DFT results

[HSE] Ca2BeMnO5 (Cmc21): computed least direct gap = 3.35 eV